Simulation summary

## SrCrTiO6 (#2)
PET-MAD, harmonic, on a structure that the potential relaxed and DFT didn't results
edge ratio ν_high/ν_low of the lowest-lying vibrational band gap predicted by an ML potential (1 for a gapless spectrum): 1.02
ZPE (MLIP): 70.5 meV atom⁻¹
vibrational contribution to the entropy at T = 298 K (ML potential): 187.2 J/(mol K)